Computed values

Compound  Symmetry  Case  Functional  Remark  Result  measured
YCdRbF6  P312, no. 149  -  r²SCAN+D3(BJ)-ATM  -  computed smallest direct gap 5.891 eV  -
FeCeCaN3  P21/m, no. 11  -  r2SCAN  -  hole mass (along b) 4.2 m_e; hole mass (at 7° from [101]) 5.0 m_e; hole mass (at 11° from [10−1]) 46 m_e  -
4H-germanium  -  Ga substitutional, 4f position, fractional coordinates 1/3, 2/3, 0.16  HSE06  -  transition level above valence band (0/-1) 0.02 eV; transition level below conduction band (0/-1) 0.55 eV  Ge (diamond, Fd-3m): defect level above the valence band 0.0108 eV (for Ga, acceptor, substitutional)
ZnThAsN  R-3m, no. 166  -  HSE06  -  computed least direct gap 1.46 eV; computed band gap with spin-orbit coupling 1.23 eV; computed least direct gap with spin-orbit coupling 1.36 eV  -
SrAl2Se4  Cccm  Si on Al's site, in the growth that favours it most  r²SCAN+rVV10 with HSE06 band edges  further charges may be stable  formation energy with Fermi level in mid gap 0.63 eV  -
AuCsTe  Pmma, no. 51  -  a fit to the RPA's screening (on r²SCAN's bands)  -  inverse range of the screening 1.13 Å⁻¹  -
Fe6Pd5Pt  Immm  -  r2SCAN  -  bulk modulus 185 GPa  -
Fe3Y2Si5  Ibam, no. 72  -  r2SCAN  -  states at the Fermi level per eV per atom of its element (Y 4d) 0.24; states at the Fermi level per eV per atom of its element (Fe 3d) 0.55; states at the Fermi level per eV per atom of its element (Si 3p) 0.11  -
CaSnF6  R-3  -  r²SCAN+rVV10  -  formation energy -3.4 eV/atom  -
C17H20AlNS  P-1, no. 2  -  r²SCAN+rVV10  -  electrons per atom (filled shells, N 2p) 3.6; band centre from the valence band top (filled shells, N 2p) -5.10 eV; electrons per atom (filled shells, H 1s) 0.8; band centre from the valence band top (filled shells, H 1s) -5.49 eV; electrons per atom (filled shells, Al 3p) 1.2; band centre from the valence band top (filled shells, Al 3p) -3.19 eV  -
C10H10O4  P21/c  -  r²SCAN+rVV10  -  electron mass (along b) 1.9 m_e; electron mass (at 4° from c) 2.4 m_e; electron mass (at 4° from the normal to the bc plane) 16 m_e  -
SrBaRbO6I  R3, no. 146  -  PBEsol  -  volume 18 Å³/atom  -